crystal	space group	system	theory	remark	result
fluorite-type calcium fluoride	-	interstitial Co diffusion, q = +1, unpaired electrons: 2	r²SCAN	this method missed its lab check	3D migration barrier 1.79 eV
GaAs	-	Zr migration by the vacancy mechanism, zinc-blende, on Ga's site, paired with a vacancy of Ga, charge -2	HSE	this method missed its lab check	3D migration barrier 2.11 eV
α-quartz silica	-	interstitial Fe diffusion, q = +2, unpaired electrons: 4	HSE	this method missed its lab check	diffusion barrier along [0 0 1] 0.09 eV
InGaZnO4	P2/m	Co migration by the interstitial mechanism, ordered crystalline, charge +2, unpaired electrons: 3	HSE	-	migration energy barrier along the [0 1 0] direction 0.33 eV
C54 titanium disilicide	-	vacancy-assisted diffusion of substitutional Ge on Si sites	r²SCAN	-	migration energy barrier along the [3 -1 0] direction 0.79 eV; energy of the highest saddle point for an impurity jump 0.59 eV; upper limit of the migration energy for three-dimensional diffusion 0.85 eV
monoclinic zirconia	-	vacancy-assisted diffusion of substitutional Y on Zr sites, q = -5	HSE	The guest and the vacancy have formal charges of one sign, so they may repel, and be kept together only by the definition	migration energy barrier along the [0 0 1] direction 2.46 eV; energy of the highest saddle point for an impurity jump 2.44 eV
bulk 2H-tungsten diselenide	-	interstitial C diffusion, q = 0	RPA+ on HSE06's orbitals	The program warned of gap_may_close; this method missed its lab check	(0 0 1) in-plane migration barrier 1.75 eV
zincblende boron arsenide	-	interstitial Br diffusion, q = +1	r²SCAN	this method missed its lab check	3D migration barrier 1.16 eV
ordered zincblende Si<sub>0.5</sub>Ge<sub>0.5</sub>	-	interstitial He diffusion, q = 0	RPA+ on HSE06's orbitals	-	3D migration barrier 0.72 eV
diamond-cubic silicon	-	interstitial B diffusion, q = -1	HSE	-	3D migration barrier 0.69 eV
ordered Mg<sub>0.5</sub>Cd<sub>0.5</sub>Te	R3m, No. 160	vacancy-mediated Mg self-diffusion, ion charge: 2, path: the easiest	r²SCAN+rVV10 on a learned potential's paths	-	migration energy barrier 0.80 eV
θ-alumina	-	interstitial vanadium diffusion, q = +3, unpaired electrons: 2	r²SCAN	-	migration energy barrier along the [0 1 0] direction 0.66 eV; two-dimensional migration barrier ΔE<sub>m</sub> in the (1 0 0) plane (upper limit) 1.34 eV; upper limit of the migration energy for three-dimensional diffusion 1.63 eV
diamond-cubic germanium	-	interstitial H diffusion, q = +1	HSE	-	3D migration barrier 0.59 eV
orthorhombic yttrium fluoride	-	interstitial N diffusion, q = -3	RPA+ on r²SCAN's orbitals	r2SCAN's barrier changed by +0.31 eV from the smaller supercell to the larger, so it may not be converged in the cell's size; this method missed its lab check	diffusion barrier along [0 0 1] 1.61 eV
bixbyite indium oxide	-	interstitial Ar diffusion, q = 0	RPA+ on r²SCAN's orbitals	this method missed its lab check	3D migration barrier 2.49 eV
ordered zincblende In<sub>0.5</sub>Ga<sub>0.5</sub>As	-	interstitial Ru diffusion, q = +2	RPA+ on HSE06's orbitals	At the highest saddle the closed shell isn't the lowest electronic state; If the spin changes on the way, to 2 unpaired electrons, the barrier in r2SCAN could be as low as 0.74 eV; If the spin changes on the way, to 2 unpaired electrons, the barrier in HSE06 could be as low as 0.81 eV; The program warned of gap_may_close	(0 0 1) in-plane migration barrier 1.01 eV
bcc tantalum	-	vacancy-assisted diffusion of substitutional Cu on Ta sites	r²SCAN	-	3D migration barrier 1.16 eV; energy of the highest saddle point for an impurity jump 1.16 eV; diffusivity activation energy E<sub>A</sub> 3.84 eV; single-vacancy formation energy 3.05 eV; vacancy–solute binding energy (positive values indicate attraction) 0.36 eV
monoclinic hafnium oxide	-	interstitial In diffusion, q = +3	HSE	this method missed its lab check	(-1 0 2) in-plane migration barrier 2.35 eV
ZnSe	-	F migration by the interstitial mechanism, zinc-blende, charge -1	CCSD(T) embedded in RPA+	this method missed its lab check	3D migration barrier 1.28 eV
LaAlO3	-	La migration by the vacancy mechanism, rhombohedral, charge -3	CCSD(T) embedded in RPA+	In 80 sites r2SCAN's value is 5.07 eV, so it may not be converged with the cell's size; r2SCAN's value in the smaller cell, where this and the later corrections are taken, differs from the larger cell's by 0.32 eV; not checked against measurements	1NN hop barrier (d = 3.79 Å) 5.18 eV
V<sub>3</sub>Te<sub>4</sub>	C2/m, No. 12	vacancy-mediated Te self-diffusion, path: the easiest	r²SCAN on a learned potential's paths	-	migration energy barrier 1.22 eV
rocksalt calcium oxide	-	vacancy-mediated O self-diffusion, q = +2	CCSD(T) embedded in RPA+	not checked against measurements	1NN hop barrier (d = 3.39 Å) 2.01 eV
zincblende zinc telluride	-	interstitial P diffusion, q = +1	RPA+ on HSE06's orbitals	this method missed its lab check	3D migration barrier 0.85 eV
rocksalt strontium sulfide	-	vacancy-mediated S self-diffusion, q = +2	HSE	not checked against measurements	1NN hop barrier (d = 4.27 Å) 1.76 eV
bulk 2H-tungsten disulfide	-	interstitial Ti diffusion, q = +1, unpaired electrons: 3	HSE	-	energy barrier for migration within the (0 0 1) plane 0.81 eV
SiC	-	Mn migration by the interstitial mechanism, 3C, charge +2, unpaired electrons: 5	RPA+ on HSE06's orbitals	this method missed its lab check	3D migration barrier 2.59 eV
AlN	-	Pt migration by the interstitial mechanism, wurtzite, charge 0	CCSD(T) embedded in RPA+	r2SCAN's value in the smaller cell, where this and the later corrections are taken, differs from the larger cell's by 0.23 eV; this method missed its lab check	(0 0 1) in-plane migration barrier 1.35 eV
bixbyite scandium oxide	-	interstitial Ta diffusion, q = +2, unpaired electrons: 3	r²SCAN	If the spin changes on the way, to 1 unpaired electrons, the barrier in r2SCAN could be as low as 2.02 eV; If the spin changes on the way, to 1 unpaired electrons, the barrier in HSE06 could be as low as 2.12 eV	3D migration barrier 2.18 eV
ordered In<sub>0.5</sub>Al<sub>0.5</sub>N	Pna2<sub>1</sub>, No. 33	vacancy-mediated N self-diffusion, ion charge: -3, path: the easiest	r²SCAN on a learned potential's paths	-	migration energy barrier 1.81 eV
La<sub>2</sub>W<sub>2</sub>O<sub>9</sub>	P-1, No. 2	vacancy-mediated La self-diffusion, ion charge: 3, path: the easiest	HSE06 on a learned potential's paths	-	migration energy barrier 2.88 eV
Ba<sub>2</sub>Nb<sub>2</sub>TeO<sub>10</sub>	Pbca, No. 61	interstitial Ba diffusion, ion charge: 2, path: the easiest	r²SCAN on a learned potential's paths	-	migration energy barrier 1.33 eV
GaP	-	Au migration by the interstitial mechanism, zinc-blende, charge -1	RPA+ on r²SCAN's orbitals	r2SCAN's gap at that k-point is only 0.32 eV in one structure, and the RPA is unsure at small gaps; r2SCAN's own value at that k-point differs by 0.33 eV from that with the cell's usual sampling, so the defect's levels disperse or its state differs	3D migration barrier 1.15 eV